First-principles data

Calculations on CaGa2Te4 (I-4) with r2SCAN+rVV10 yield a unit cell volume of 459.5 Å³ and a number of atoms in the cell of 14.
Calculations on orthorhombic C2H5O5P (P212121) with r2SCAN+rVV10 yield a unit-cell volume of 456.6 Å³ and a number of formula units Z of 4.
Calculations on orthorhombic PtNiGeSi (Pmc21) with PET-OMat-S (machine-learned potential) yield a cell volume V of 116.2 Å³ and a number of formula units Z of 2.
With DFT (r2SCAN), we obtain for monoclinic GeSi13 (Cm) a volume of the unit cell of 567.8 Å³ and a number of atoms in the cell of 28.
With r2SCAN+rVV10, we obtain for tetragonal MgCd2ZnPo4 (I-42m) a cell volume V (16 atoms) of 570.1 Å³ and a volume per atom of 35.63 Å³.
Calculations on monoclinic GdGaMoO6 (P21) with DFT (r2SCAN) yield a conventional cell volume of 218.5 Å³ and a number of formula units Z of 2.
With DFT (r2SCAN), we obtain for orthorhombic Dy3Ir3Ga8 (Immm) a unit cell volume (28 atoms) of 499.0 Å³.
Calculations on rhombohedral BAlAsSb (R3m) with DFT (PBEsol) yield a unit cell volume (hexagonal axes) of 247.2 Å³, a number of formula units Z of 3 and a volume per atom of 20.60 Å³.
With PET-MAD-S 1.6 (machine-learned potential), we obtain for tetragonal HgMoIr2 (P4/mmm) a volume of the unit cell of 63.30 Å³ and a number of atoms in the cell of 4.
With r2SCAN+rVV10, we obtain for hexagonal Ba2Sr3Bi3 (P63/mcm) a conventional cell volume (16 atoms) of 652.8 Å³ and a volume per atom of 40.80 Å³.
With DFT (r2SCAN), we obtain for Ba2Mg15Al2 (R-3m) a volume of the conventional unit cell (hexagonal axes, Z = 3) of 1457 Å³.
With r2SCAN+rVV10, we obtain for tetragonal Mg2HgZnSe4 (I-42m) a volume of the conventional unit cell of 411.7 Å³ and a number of atoms in the cell of 16.